Computed values

Within r2SCAN, Pa2SnN2 (No. 139) is found to have a cell volume (Z = 2) of 191.9 Å³.

Ta2Fe3P (P63/mmc) was studied in r2SCAN, where its cell volume equals 155.5 Å³ and its number of formula units Z equals 2.

ordered CdS0.5Te0.25Se0.25 (No. 6) was studied in PBE, where its cell volume equals 235.2 Å³ and its number of atoms in the cell equals 8.

Within r2SCAN, magnesium aluminum oxide spinel is found to have a cell volume (Z = 8) of 528.1 Å³ and a volume per atom of 9.430 Å³.